Simulation summary

DFT (r2SCAN) run on WRhNi2 [I4/mmm] finished: unit cell volume (8 atoms) = 99.99 Å³
hybrid DFT (HSE06) run on HfNbZr2Ti4As4 [Amm2] finished: cell volume V = 408.6 Å³, number of atoms in the cell = 24
DFT (r2SCAN) run on CoPd3In2Se6 [P-3m1] finished: volume of the conventional unit cell (12 atoms) = 246.0 Å³
r2SCAN+U run on Sr2ZnTeO6 [R-3] finished: cell volume (hexagonal axes) = 377.4 Å³, number of atoms in the cell = 30
SOGGA run on TiHfCN [P4mm] finished: unit cell volume (Z = 2) = 86.04 Å³
rev-vdW-DF2 run on La2W4PbSiGe2C2 [I4mm] finished: unit-cell volume = 427.8 Å³, number of atoms in the cell = 24
PBEsol+U run on CdSnSSe [P-6m2] finished: unit-cell volume (Z = 2) = 186.7 Å³, volume per atom = 23.34 Å³
r2SCAN+D3(BJ) run on Zr3PtS2Se6 [P2/m] finished: conventional cell volume (Z = 1) = 286.1 Å³, volume per atom = 23.84 Å³
DFT (r2SCAN) run on Ca2Pt2Sn3 [C2/m] finished: volume of the unit cell = 322.7 Å³, number of formula units Z = 2
DFT (r2SCAN) run on NaBa3RuO6 [R-3c] finished: unit cell volume (hexagonal axes, 66 atoms) = 1058 Å³
MEAM (force field) run on Mn3Ni [I4/mmm] finished: unit cell volume = 96.95 Å³, number of atoms in the cell = 8
DFT (r2SCAN) run on Zr3HfTi2GeSi2 [Amm2] finished: unit cell volume = 330.2 Å³, number of atoms in the cell = 18
SevenNet-l3i5 (machine-learned potential) run on Ta4AlTe8 [F-43m] finished: volume of the unit cell (Z = 4) = 1429 Å³
DFT-PBE run on SnGe2Si2 [R3m] finished: conventional cell volume (hexagonal axes) = 734.7 Å³, number of formula units Z = 6
DFT-PBEsol run on HfAuAg [I4mm] finished: volume of the unit cell (Z = 2) = 107.5 Å³
hybrid DFT (HSE06) run on Cs2Na2HfTe4 [C222] finished: unit cell volume (Z = 2) = 816.7 Å³, volume per atom = 45.37 Å³